First-principles data

When Ag2 F6 Pd1 (P-31m, #162) is calculated with r²SCAN, the B/G ratio is 6.97, the longitudinal speed of sound is 4.01 km s⁻¹, the S-wave velocity VS is 1.39 km s⁻¹, the T_Debye is 194 K and the minimum lattice thermal conductivity κ_min is 0.64 W/(m K).